Crystal, Symmetry, Functional, Result
RuTeSe, Pmn2₁, DFT (r2SCAN), conventional cell volume 124.6 Å³; number of formula units Z 2
TiCr₅, Cmmm, DFT (r2SCAN), conventional cell volume 163.4 Å³; number of formula units Z 2
Y2ZrAs3, I4/mmm, DFT (r2SCAN), conventional cell volume (12 atoms) 276.1 Å³
Bi2O3, P-421c, DFT-PBE, conventional cell volume (20 atoms) 375.0 Å³; volume per atom 18.75 Å³
ScCoSi₂, Cmcm, DFT (r2SCAN), conventional cell volume (Z = 4) 219.4 Å³; volume per atom 13.71 Å³
Zr₃SnO₈, Immm, DFT (r2SCAN), conventional cell volume (24 atoms) 305.5 Å³; volume per atom 12.73 Å³
ZrTe2, R-3m, r²SCAN+rVV10, "conventional cell volume (hexagonal axes, 9 atoms) 290.2 Å³; volume per atom 32.25 Å³"
BaMg₂Cu₂, I4/mmm, DFT (LDA), conventional cell volume (Z = 2) 217.9 Å³; volume per atom 21.79 Å³